LDA gives C3 Hf4 N1 (Pm-3m) a formation energy per atom of -1.37 eV atom⁻¹.

SCAN gives Ba1 Hg1 S2 (Pmc21) a formation energy per atom of -1.38 eV atom⁻¹.

r²SCAN predicts that Hf2 S4 Zn1 (P-3m1) has a formation energy per atom of -1.40 eV atom⁻¹.

r²SCAN+rVV10 gives molybdenum sulfoselenide (MoSeS) (P-6m2) a formation energy per atom of -0.86 eV atom⁻¹.